First-principles data

crystal & symmetry & method & result \\
\hline
Sr$_2$ZnPAs & P2$_1$/m, monoclinic & DFT-r2SCAN & unit cell volume 278.4 Å³; number of atoms in the cell 10; volume per atom 27.84 Å³ \\
BaInBO$_3$F$_2$ & P6$_3$/m, hexagonal & DFT-PBEsol & unit cell volume (Z = 2) 210.0 Å³ \\
Sn$_2$O & P$\bar{3}$m1, trigonal & DFT (LDA) & unit cell volume (3 atoms) 55.11 Å³ \\
PbSi4C3Ge2 & Imm2 & r²SCAN+rVV10 & unit cell volume (Z = 2) 322.3 Å³; volume per atom 16.12 Å³ \\